Simulation summary

CdTiBi2 (space group R3m) by GGA-PBEsol → unit cell volume (hexagonal axes) 335.5 Å³, number of formula units Z 3, volume per atom 27.96 Å³
SrZn2N2 (space group P-3m1) by HSE06 → cell volume V (Z = 1) 67.20 Å³
La3Cu4Sn4 (space group Immm) by r²SCAN → volume of the conventional unit cell (Z = 2) 504.0 Å³
Tl2(BH4)Br (space group R3m) by r²SCAN+rVV10 → unit cell volume (hexagonal axes) 440.9 Å³, number of formula units Z 3, volume per atom 18.37 Å³
OsO4 (osmium tetroxide) (space group I-42m) by r²SCAN+rVV10 → unit-cell volume (Z = 2) 150.4 Å³, volume per atom 15.04 Å³
As5Te4 (space group P-3m1) by vdW-DF-cx → unit cell volume (9 atoms) 225.2 Å³
CdZnSSe (space group P3m1) by r²SCAN → unit-cell volume 288.5 Å³, number of formula units Z 3
Lu2TaPO8 (space group Cm) by SevenNet-l3i5 (machine-learned potential) → unit cell volume 275.1 Å³, number of atoms in the cell 24
SiGe (space group P6_3/mmc) by r²SCAN → unit-cell volume 71.46 Å³, number of atoms in the cell 4
NaBeAs (space group P4/nmm) by r²SCANh → unit-cell volume (Z = 2) 102.5 Å³, volume per atom 17.08 Å³
Ba3Mg4O7 (space group Immm) by SevenNet-0 (machine-learned potential) → unit cell volume 479.9 Å³, number of atoms in the cell 28
Hf2SnC (hafnium tin carbide) (space group R3m) by PET-OMAD-S (machine-learned potential) → conventional cell volume (hexagonal axes) 204.6 Å³, number of formula units Z 3
SrLaInSeS3 (space group Pnma) by r²SCAN+rVV10 → unit cell volume (28 atoms) 706.2 Å³, volume per atom 25.22 Å³
Li3Ti2V3O10 (space group P-1) by HSE06 → cell volume V (Z = 1) 183.4 Å³, volume per atom 10.19 Å³
K2TiS3 (space group C2/c) by r²SCAN+rVV10 → volume of the conventional unit cell 622.6 Å³, number of formula units Z 4
Tl2Ag2UTe4 (space group C2/m) by r²SCAN+rVV10 → conventional cell volume 553.7 Å³, number of atoms in the cell 18
NbHSeS (space group P6_3mc) by optB86b-vdW → cell volume 128.2 Å³, number of formula units Z 2
C11b HfPd2 by WC → volume of the unit cell 99.68 Å³, number of atoms in the cell 6
RbPb2Cl5 (space group P21/c) by GGA-PBEsol → unit-cell volume (Z = 4) 882.9 Å³
Ni4AgSn2Sb (space group I4/mmm) by r²SCAN → unit cell volume (Z = 2) 274.3 Å³, volume per atom 17.15 Å³
LiMgPdSi (space group F-43m) by r²SCAN → volume of the conventional unit cell (16 atoms) 228.3 Å³
LiMgPdSn-type MnFeCoGa by r²SCAN → volume of the conventional unit cell 192.6 Å³, number of formula units Z 4, volume per atom 12.04 Å³
Pb2SnZnTe4 (space group Pm) by MACE-MPA-0 (machine-learned potential) → unit cell volume 316.2 Å³, number of formula units Z 1
Y5Zn (space group P4/mmm) by SevenNet-0 (machine-learned potential) → unit cell volume (Z = 1) 176.8 Å³